First-principles data

crystal	space group	method	result
YCoAsH	P4/nmm	DFT-r2SCAN	energy above the hull (EAH) 73 meV/atom; atomization energy per atom 4.35 eV/atom; Fermi-level density of states 0.43 per eV per atom; bare Sommerfeld coefficient 4.04 mJ/(mol K²); crystallographic density Dx 6.68 g/cm^3
ordered Sr0.5Ca0.5LaTe2	P2/m	r2SCAN+rVV10	energy above the hull (EAH) 46 meV/atom; atomization energy per atom 4.70 eV/atom; Fermi-level density of states 0.47 per eV per atom; bare Sommerfeld coefficient 4.44 mJ/(mol K²); crystallographic density Dx 5.61 g/cm^3; E_form (SOC) -1.859 eV/atom
Y2RhIrGa	Imm2	DFT-r2SCAN	energy above the hull (EAH) 0.0 meV/atom; atomization energy per atom 5.67 eV/atom; Fermi-level density of states 0.50 per eV per atom; bare Sommerfeld coefficient 5.95 mJ/(mol K²); crystallographic density Dx 9.00 g/cm^3; E_form (SOC) -0.930 eV/atom
Ca2AuIn3	Pmm2	DFT-r2SCAN	energy above the hull (EAH) 44 meV/atom; atomization energy per atom 3.10 eV/atom; Fermi-level density of states 0.31 per eV per atom; bare Sommerfeld coefficient 4.44 mJ/(mol K²); crystallographic density Dx 6.74 g/cm^3; E_form (SOC) -0.644 eV/atom